DFT results

formula	space group	functional	result
trigonal LiPdCuH<sub>2</sub>	#156	r²SCAN	cell volume V (5 atoms) 45.55 Å³
tetragonal Rb<sub>2</sub>MoF<sub>6</sub>	#87	r2SCAN+U	volume of the conventional unit cell 337.1 Å³; number of atoms in the cell 18; volume per atom 18.73 Å³
SnSi5C4Ge2	R3	MACE-MPA-0 (machine-learned potential)	cell volume V (hexagonal axes) 527.2 Å³; number of formula units Z 3
orthorhombic Al<sub>8</sub>As<sub>7</sub>Sb	#25	PET-OMat-S (machine-learned potential)	unit-cell volume (16 atoms) 389.3 Å³
hexagonal WSSe	#187	PET-OMAD-S+D3(BJ) (machine-learned potential)	volume of the unit cell 212.1 Å³; number of atoms in the cell 12
Co4GeN	C2/c	r²SCAN	volume of the conventional unit cell 252.5 Å³; number of atoms in the cell 24
tetragonal KCaHF<sub>2</sub>	#123	r²SCAN	conventional cell volume (Z = 1) 86.30 Å³
rhombohedral Co<sub>4</sub>CuAl<sub>5</sub>	#166	r²SCAN	volume of the conventional unit cell (hexagonal axes, Z = 3) 347.0 Å³
rhombohedral MgSbSe<sub>3</sub>	#148	PET-MAD-S 1.6+D3(BJ) (machine-learned potential)	unit cell volume (hexagonal axes, 30 atoms) 775.6 Å³
monoclinic Ta<sub>4</sub>Ni<sub>5</sub>Ir<sub>3</sub>	#12	HSE06	volume of the conventional unit cell 330.6 Å³; number of formula units Z 2
tetragonal La<sub>2</sub>NTe	#129	PBEsol	conventional cell volume 204.6 Å³; number of formula units Z 2
monoclinic Zr<sub>2</sub>GaSb	#11	r²SCAN	volume of the unit cell (8 atoms) 167.4 Å³; volume per atom 20.93 Å³